Crystal & Theory & Unit-cell volume (hexagonal axes) [Å³] & Number of atoms in the cell \\
\hline
3R-NbS$_2$ & DFT-r2SCAN & 186.1 & 9 \\